Calculated properties

SrCuF$_4$ (Cmc2$_1$, no. 36)
functional: r²SCAN+U
formation energy: -3.0 eV per atom

Al$_2$V$_3$S$_6$ (P$\bar{3}$1c, no. 163), double counting: following, bands: pbesol, kelvin: 600
functional: PBEsol+DMFT at 600 K
magnetic ions' share of the states at the poorer edge of the gap by DMFT, taken as 0 if there is no gap or a wide band sets it: 70 %

Hf$_4$Fe$_3$Ru (P4/mmm, no. 123)
functional: r2SCAN meta-GGA
volume: 16 Å³ per atom

Y$_5$CuAu$_4$ (P4/mmm, no. 123)
functional: r2SCAN meta-GGA
interband ε2 (0.5 eV): 54
interband ε2 (0.75 eV): 49
interband ε2 (1 eV): 31
interband ε2 (1.25 eV): 12
interband ε2 (1.5 eV): 6.2
interband ε2 (2 eV): 5.0

MgRh3B (Amm2)
functional: r2SCAN meta-GGA
resistivity times mean free path along worst axis: 11.8 ×10⁻¹⁶ Ω m²

1L MoTe$_2$ on a Ru(10$\bar{1}$1) electrode
functional: r²SCAN+rVV10
unrelaxed work of separation: 1.76 J/m²
spacing: 2.29 Å
work function of the contact: 5.06 eV
change of vacuum level on adding the sheet: -0.657 eV

Ca$_2$ZrO$_4$ (Pbam, no. 55)
functional: r2SCAN meta-GGA
mean Bader charge (Ca): 1.56 e
mean Bader charge (Zr): 2.63 e
mean Bader charge (O): -1.44 e

Sr$_3$Pd$_2$Sn$_4$ (C2/m, no. 12)
functional: r2SCAN meta-GGA
states at Fermi level with spin-orbit coupling: 0.24 per eV per atom

MgTiRh4Zn2 (P4/mmm), P4/mmm order with 33% unlike pairs
functional: PET-OMat-S (machine-learned potential)
energy relative to the P4/mmm order with 100% unlike pairs: 13.16 meV/atom

Mg$_6$Pd$_2$Ag (P$\bar{3}$m1, no. 164)
functional: r2SCAN meta-GGA
calculated band gap: 0.0 eV

CsTl$_2$YI$_6$ (R3, no. 146)
functional: r²SCAN+rVV10
energy above hull: 65 meV/atom
cohesive energy: 3.11 eV/atom
density: 4.80 g/cm³
formation energy with spin-orbit coupling: -1.212 eV/atom

Ir$_3$InGa$_2$ (P4/mmm, no. 123)
functional: r2SCAN meta-GGA
shear modulus: 80.9 GPa
Young's modulus: 217 GPa
Poisson ratio: 0.34
density: 15.5 g/cm³
hydrostatic bulk modulus: 224 GPa
universal anisotropy index: 0.25

K4PuO6 (R-3c)
functional: r2SCAN meta-GGA
energy above hull: 71 meV/atom
cohesive energy: 4.15 eV/atom
density: 4.11 g/cm³
formation energy with spin-orbit coupling: -2.084 eV/atom

P6/mmm TaB2(10-11) on Cmce LaOS(201)
functional: r²SCAN+rVV10
shortest distance across: 1.88 Å
interface dipole: 0.80 eV

SrCa$_2$Ga$_4$ (Immm, no. 71), +2.4% (001) biaxial strain
functional: HSE06 hybrid DFT
remark: doubtful: differences from other cells or methods may come from unequal k-meshes, smearings or other settings; without LO-TO splitting
highest zone-center phonon frequency: 199 cm⁻¹

NbPtAu (Cmcm, no. 63)
functional: r2SCAN meta-GGA
electrons per atom (filled shells, Nb 4d): 4.3
band centre from the Fermi level (filled shells, Nb 4d): -2.77 eV
electrons per atom (filled shells, Pt 5d): 8.8
band centre from the Fermi level (filled shells, Pt 5d): -3.99 eV
electrons per atom (filled shells, Au 5d): 9.6
band centre from the Fermi level (filled shells, Au 5d): -5.17 eV